1. CuV2F12 in P-1: r2SCAN+U+rVV10 unit cell volume (Z = 1) 179.7 Å³, volume per atom 11.98 Å³
2. TiMn2CoO6 in R3: r²SCAN unit cell volume (hexagonal axes, 30 atoms) 302.1 Å³
3. Zn2Pt7 in P-31m: HSE unit cell volume (Z = 1) 133.2 Å³, volume per atom 14.80 Å³
4. Al2GaIn3As2Sb4 in Cm: MACE-MPA-0 (machine-learned potential) unit cell volume 736.3 Å³, number of formula units Z 2
5. Tl2BI6 in I-42m: r²SCAN unit cell volume 1576 Å³, number of formula units Z 4
6. CaTa2O6 in Pnma: HSE unit cell volume 448.2 Å³, number of formula units Z 4
7. In2CF2 in P-3m1: r2SCAN+D3(BJ)-ATM unit cell volume (5 atoms) 65.01 Å³
8. KCa4Hg2GaC16 in P-3m1: r2SCAN+rVV10 unit cell volume (24 atoms) 366.2 Å³